Zr4Co2Zn5 (space group P2/m)
functional: r2SCAN
largest on-site spin moment (sphere-integrated): 0.81 μ_B